Simulation summary

Mg$_3$Hf$_4$Zr$_2$N$_3$ [P-1] was studied in PBEsol, where its mean distance from Hf to its 3 nearest neighbours equals 2.215 Å.